Q: What does DFT (r2SCAN) give for orthorhombic Ru₅Mg₂B₄ (No. 55)?
A: The unit cell volume (Z = 2) is 246.2 Å³.

Q: What does MACE-MPA-0 (machine-learned potential) give for rhombohedral NbTiCN (No. 160)?
A: The unit cell volume (hexagonal axes) is 125.3 Å³ and the number of formula units Z is 3.

Q: What does r²SCAN+rVV10 give for ScC2O4Br3 (C2/m)?
A: The unit cell volume (Z = 4) is 854.8 Å³ and the volume per atom is 21.37 Å³.

Task: estimate the DFT (PBE) result for cubic MoGe (No. 198).
Answer: unit cell volume 124.6 Å³ and number of formula units Z 4

Task: estimate the r²SCAN+U result for monoclinic VNb₃O₈ (No. 8).
Answer: unit cell volume (Z = 2) 319.4 Å³

Q: What does DFT (r2SCAN) give for hexagonal CdCu₃ (No. 194)?
A: The unit cell volume (8 atoms) is 108.3 Å³.

Q: What does DFT (r2SCAN) give for orthorhombic W₂Mo₂CH₂ (No. 55)?
A: The unit cell volume (Z = 2) is 144.2 Å³ and the volume per atom is 10.30 Å³.

Task: estimate the r²SCAN+rVV10 result for NaScHfO4 (Pmc21).
Answer: unit cell volume 333.2 Å³ and number of atoms in the cell 28